Calculated properties

Sc3Zr3OsSb2 in P-62m, no. 189 by GGA-PBEsol → D_calc 7.21 g/cc, energy relative to competing phases 39 meV/atom, Fermi-level density of states 1.54 per eV per atom
CuSiP2 in I-42d, no. 122 by r²SCAN → D_calc 3.60 g/cc, energy relative to competing phases 68 meV/atom, atomization energy per atom 4.01 eV/atom, Fermi-level density of states 0.59 per eV per atom
Au2HfS3 in P-1 by r2SCAN+rVV10 → D_calc 8.61 g/cc, energy relative to competing phases 41 meV/atom, atomization energy per atom 4.82 eV/atom, Fermi-level density of states 0.10 per eV per atom
Co82Ta18 amorphous alloy by r²SCAN (remark: a learned potential made the glass; some cells are partly ordered) → material density 11.1 g/cc
HfZr3C2 in R-3m, no. 166 by r²SCAN → D_calc 7.66 g/cc, energy relative to competing phases 6 meV/atom, atomization energy per atom 7.19 eV/atom, Fermi-level density of states 0.30 per eV per atom
Rb5LiPu6Cl36 in R3 by r2SCAN+U → D_calc 3.26 g/cc, energy relative to competing phases 63 meV/atom
In5Ge3 in P3m1 by r²SCAN → D_calc 6.31 g/cc, atomization energy per atom 2.94 eV/atom, Fermi-level density of states 0.27 per eV per atom
BaTe2F10 in C2/c by r2SCAN+rVV10 → D_calc 5.05 g/cc, energy relative to competing phases -35 meV/atom, atomization energy per atom 4.04 eV/atom
ferric fluoride in P6_3/mmc, no. 194 by r2SCAN+U → D_calc 2.89 g/cc, energy relative to competing phases 125 meV/atom; vs observed: FeF3 (R-3c): density = 3.52 g/cm³ (293 K)
Au2RuMoO6 in P3 by r2SCAN+U → D_calc 8.53 g/cc, energy relative to competing phases 79 meV/atom, Fermi-level density of states 0.17 per eV per atom
Sr2Pt6BC in P4mm, no. 99, superlattice with 1/1 periodicity by r²SCAN → D_calc 13.86 g/cc, nearest-neighbor distance averaged over all atoms 2.284 Å, lattice constant a 4.034 Å, c-axis lattice parameter 10.07 Å, average distance from B to its 5 nearest neighbors 2.198 Å, average distance from C to its 5 nearest neighbors 2.155 Å
Co60Ni12B28 amorphous alloy by r²SCAN (remark: a learned potential made the glass) → material density 8.13 g/cc